Computed values

crystal & symmetry & case & theory & frequency below which heat is carried in 100 nm grains (50%) [cm-1] & frequency below which heat is carried in 100 nm grains (90%) [cm-1] \\
\hline
IrSbP & P21/c & at 600 K & r2SCAN meta-GGA & 87 & 141 \\
SnCr$_{2}$Ag$_{2}$S$_{6}$ & C2/m & at 300 K & r2SCAN meta-GGA & 76 & 169 \\
YBi2O4Br & P4/mmm & at 600 K & r2SCAN meta-GGA & 69 & 331 \\
PdCs$_{2}$I$_{2}$Br$_{4}$ & I4/mmm & at 300 K & r2SCAN+rVV10 & 29 & 57 \\
In5P3S3 & Pmm2 & at 600 K & r2SCAN+rVV10 & 50 & 126 \\
Cr$_{2}$C$_{3}$N$_{6}$ & R$\bar{3}$c & at 600 K & r2SCAN meta-GGA & 118 & 245 \\
AlSbSe$_{4}$ & C2/m & at 600 K & r2SCAN+rVV10 & 59 & 107 \\
RuAlBiO$_{6}$ & P4$_{2}$nm & at 300 K & r2SCAN meta-GGA & 93 & 268 \\
MoW$_{3}$Te$_{6}$Se$_{2}$ & P$\bar{6}$m2 & at 300 K & r2SCAN+rVV10 & 67 & 103 \\
SnS$_{2}$ & R$\bar{3}$m & at 300 K & r2SCAN+rVV10 & 77 & 161 \\
Mg$_{4}$B$_{6}$O$_{12}$Se & I$\bar{4}$3m & at 600 K & r2SCAN meta-GGA & 129 & 612 \\
IrLu$_{6}$O$_{12}$ & R$\bar{3}$ & at 300 K & r2SCAN meta-GGA & 60 & 238 \\
Al$_{2}$InSb$_{3}$ & Cc & at 600 K & r2SCAN+rVV10 & 47 & 109 \\
GaSbO$_{4}$ & I4$_{1}$md & at 300 K & r2SCAN meta-GGA & 128 & 268 \\
Sn$_{2}$CdBeAs$_{4}$ & I$\bar{4}$2m & at 600 K & r2SCAN+rVV10 & 56 & 113 \\
Fe$_{2}$SrBa$_{2}$O$_{6}$ & I4/mmm & at 600 K & r2SCAN+U & 70 & 336 \\
SrMg2V2O8 & I41cd & at 300 K & r2SCAN meta-GGA & 63 & 319 \\